[PET-OMat-S (machine-learned potential)] sodium calcium tantalum nitride (NaCa3Ta4N8) [R-3m]: unit cell volume (hexagonal axes) = 582.0 Å³, number of formula units Z = 3
[r2SCAN+rVV10] cesium lead copper sulfide (CsPbCuS2) [P2/c]: unit cell volume = 306.5 Å³, number of atoms in the cell = 10
[SevenNet-0 (machine-learned potential)] intermetallic VFePt2 [Pmmn]: unit-cell volume (Z = 2) = 112.6 Å³
[PET-OMAD-S (machine-learned potential)] barium magnesium nitride (BaMg2N2) [P2/m]: unit-cell volume = 89.99 Å³, number of formula units Z = 1, volume per atom = 18.00 Å³
[GFN1-xTB (tight binding)] PbGeSi8 [R3m]: unit cell volume (hexagonal axes, 30 atoms) = 716.2 Å³
[DFT (LDA)] L13 Pt3Cu: volume of the unit cell = 111.1 Å³, number of formula units Z = 2, volume per atom = 13.88 Å³
[DFT (LDA)] intermetallic AgSn [P4mm]: unit cell volume = 124.5 Å³, number of formula units Z = 3
[revPBE] tin dioxide (SnO2) [Fd-3m]: unit-cell volume = 712.2 Å³, number of atoms in the cell = 24
[DFT (r2SCAN)] GaAl3P2NAs [Pm]: volume of the unit cell (Z = 1) = 144.8 Å³
[hybrid DFT (HSE06)] Zr3AgAu5Al3 [Imm2]: volume of the conventional unit cell (Z = 2) = 433.2 Å³
[DFT (r2SCAN)] intermetallic TaNbIn [I4mm]: unit cell volume (Z = 2) = 115.4 Å³
[DFT (r2SCAN)] Mg2HgS3 [Fdd2]: cell volume = 2274 Å³, number of formula units Z = 16
[DFT (r2SCAN)] MgAuGa [F-43m]: volume of the unit cell = 237.8 Å³, number of formula units Z = 4
[DFT (r2SCAN)] Pr2SiO4(CO3) [P-1]: unit-cell volume (Z = 2) = 275.4 Å³
[DFT-PBEsol] platinum cobalt tin sulfide (PtCo3SnS2) [R-3m]: unit cell volume (hexagonal axes, 21 atoms) = 303.0 Å³
[hybrid DFT (HSE06)] Ga2NSb [Pmc21]: cell volume V = 149.3 Å³, number of formula units Z = 2, volume per atom = 18.67 Å³
[DFT (r2SCAN)] tritin tetroxide (Sn3O4) [P4_2/mbc]: unit cell volume = 469.6 Å³, number of formula units Z = 4
[PET-OMat-S (machine-learned potential)] copper cadmium zinc oxide (CuCdZn2O4) [Amm2]: unit cell volume (16 atoms) = 224.2 Å³
[DFT-PBEsol] zinc aluminum selenide (ZnAl2Se4) [P-42m]: volume of the unit cell (Z = 1) = 163.6 Å³
[DFT-PBE] Mg2HfTiO6 [Pmm2]: cell volume = 135.8 Å³, number of formula units Z = 1, volume per atom = 13.58 Å³
[DFT (r2SCAN)] rhodium indium germanide (RhInGe) [P-62m]: unit-cell volume = 155.2 Å³, number of atoms in the cell = 9
[PET-MAD-S 1.6 (machine-learned potential)] intermetallic Ba3Mg2Cu2Bi4 [P-3m1]: unit cell volume = 355.1 Å³, number of formula units Z = 1, volume per atom = 32.28 Å³
[DFT-PBEsol] MgRhCuGa [Pmmm]: cell volume = 55.10 Å³, number of atoms in the cell = 4, volume per atom = 13.78 Å³
[rev-vdW-DF2] Pb2CdS2Se [P3m1]: conventional cell volume = 155.7 Å³, number of atoms in the cell = 6